Computed values

[optB86b-vdW] delafossite AgInO₂: unit-cell volume (hexagonal axes, Z = 3) = 178.9 Å³, volume per atom = 14.91 Å³
[LDA] Cs2NiCl5 [I4mm]: unit cell volume (Z = 2) = 460.5 Å³
[GFN1-xTB (tight binding)] orthorhombic BN [Fmm2, No. 42]: unit cell volume = 74.29 Å³, number of atoms in the cell = 8
[r2SCAN] cubic K₂TeBrF₆ [Fm3̄m, No. 225]: conventional cell volume = 944.4 Å³, number of formula units Z = 4
[r²SCAN+U] triclinic Fe₂B₂O₅ [P1̄, No. 2]: volume of the conventional unit cell = 182.3 Å³, number of formula units Z = 2
[r2SCAN] Ni2CuAuSe8 [C2/m]: unit-cell volume = 495.1 Å³, number of atoms in the cell = 24
[rVV10] rhombohedral ZrTi₃Te₈ [R3̄m, No. 166]: unit cell volume (hexagonal axes) = 1069 Å³, number of formula units Z = 3
[r²SCANh] Ga2Ti2O7 [P21/c]: unit cell volume = 273.7 Å³, number of formula units Z = 2